Simulation summary

Task: estimate the GGA-PBEsol result for Ti<sub>4</sub>Ta<sub>7</sub>WRe<sub>3</sub>Al in Fm-3m, No. 225.
Answer: unit cell volume 2079 Å³, number of formula units Z 8 and volume per atom 16.24 Å³

Task: estimate the r2SCAN meta-GGA result for Fe10MnCo in P-1 (remark: doubtful: the run may have ended in a false, metastable or unconverged electronic or spin state).
Answer: unit cell volume 138.7 Å³ and number of formula units Z 1

Task: estimate the r2SCAN+rVV10 result for LiOsF<sub>6</sub> in R-3, No. 148 (remark: doubtful: it relaxed to a cell whose proportions differ from the given one's by over 8%).
Answer: unit cell volume (hexagonal axes, Z = 3) 282.8 Å³

Task: estimate the r2SCAN+U result for cupric oxide in P3<sub>2</sub>21, No. 154.
Answer: unit cell volume 58.20 Å³, number of formula units Z 3 and volume per atom 9.700 Å³

Q: What does MACE-MPA-0 (machine-learned potential) give for Ba<sub>2</sub>SbTaO<sub>6</sub> in R-3, No. 148?
A: The unit cell volume (hexagonal axes) is 475.1 Å³ and the number of atoms in the cell is 30.

Q: What does GGA-PBEsol give for MgLaPtIn<sub>3</sub> in Pmma, No. 51?
A: The unit cell volume is 271.1 Å³ and the number of formula units Z is 2.

Q: What does r2SCAN meta-GGA give for MgTi3N4 in Pm-3m?
A: The unit cell volume (Z = 1) is 76.32 Å³ and the volume per atom is 9.540 Å³.

Q: What does r2SCAN meta-GGA give for Tl<sub>8</sub>V<sub>2</sub>O<sub>9</sub> in R-3m, No. 166?
A: The unit cell volume (hexagonal axes) is 1283 Å³ and the number of formula units Z is 3.

Task: estimate the GGA-PBEsol result for Ga<sub>3</sub>N<sub>2</sub>P in P3m1, No. 156.
Answer: unit cell volume (Z = 1) 84.06 Å³ and volume per atom 14.01 Å³

Q: What does OFR2 give for LiMgIrSn in F-43m, No. 216?
A: The unit cell volume is 255.8 Å³ and the number of formula units Z is 4.

Q: What does GGA-PBEsol give for PdCuNiSn in F-43m, No. 216?
A: The unit cell volume is 226.7 Å³, the number of formula units Z is 4 and the volume per atom is 14.17 Å³.

Task: estimate the r2SCAN+rVV10 result for ScTi<sub>3</sub>Sb<sub>4</sub> in P-3m1, No. 164.
Answer: unit cell volume (Z = 7) 1267 Å³

Task: estimate the MACE-MPA-0 (machine-learned potential) result for Pb<sub>3</sub>ZnSe<sub>3</sub>Te in R3m, No. 160.
Answer: unit cell volume (hexagonal axes) 707.3 Å³, number of atoms in the cell 24 and volume per atom 29.47 Å³

Task: estimate the GGA-PBE result for SbGa<sub>2</sub>P<sub>2</sub>As in Imm2, No. 44.
Answer: unit cell volume 299.1 Å³, number of formula units Z 2 and volume per atom 24.93 Å³

Q: What does r2SCAN meta-GGA give for SrCa<sub>4</sub>(PO<sub>4</sub>)<sub>3</sub>F in P6<sub>3</sub>, No. 173?
A: The unit cell volume (42 atoms) is 534.7 Å³.

Q: What does r2SCAN meta-GGA give for KSrPd<sub>3</sub>Au in R3m, No. 160?
A: The unit cell volume (hexagonal axes) is 370.6 Å³, the number of atoms in the cell is 18 and the volume per atom is 20.59 Å³.

Task: estimate the Stillinger-Weber (force field) result for Cd4HgTe5 in R3m.
Answer: unit cell volume (hexagonal axes, 30 atoms) 1018 Å³

Q: What does DFT-LDA give for VTi3Si4 in Pm?
A: The unit cell volume (Z = 1) is 110.1 Å³.

Task: estimate the HISS+SOC result for YZr<sub>2</sub>Ni in P4mm, No. 99.
Answer: unit cell volume (Z = 1) 87.97 Å³

Task: estimate the r2SCAN+rVV10 result for tungsten tetrachloride in C2/m, No. 12.
Answer: unit cell volume (Z = 4) 459.6 Å³ and volume per atom 22.98 Å³

Q: What does r2SCAN meta-GGA give for NaAl<sub>3</sub>P<sub>2</sub>S<sub>2</sub> in P-4m2, No. 115?
A: The unit cell volume is 174.8 Å³, the number of atoms in the cell is 8 and the volume per atom is 21.85 Å³.

Task: estimate the r2SCAN+rVV10 result for Hf<sub>3</sub>SbN in Pm-3m, No. 221.
Answer: unit cell volume (5 atoms) 87.47 Å³

Task: estimate the PET-MAD-S 1.6 (machine-learned potential) result for YInAl<sub>2</sub>N<sub>4</sub> in R3m, No. 160.
Answer: unit cell volume (hexagonal axes, Z = 3) 261.3 Å³

Q: What does DFT-LDA give for Ga<sub>2</sub>Al<sub>5</sub>P<sub>4</sub>Sb<sub>3</sub> in R3m, No. 160?
A: The unit cell volume (hexagonal axes) is 977.9 Å³ and the number of formula units Z is 3.